Simulation summary

ScIrCo4 (F-43m) by GGA-PBEsol -> conventional cell volume (Z = 4) 295.9 Å³
alpha-GeTe (R3m, rhombohedral) by rev-vdW-DF2 -> conventional cell volume (hexagonal axes) 165.5 Å³, number of formula units Z 3
In2AlGaSe4 (Cm, monoclinic) by LDA -> conventional cell volume 398.6 Å³, number of atoms in the cell 16
La2Au3Si (Fmmm) by r²SCAN -> conventional cell volume (48 atoms) 1145 Å³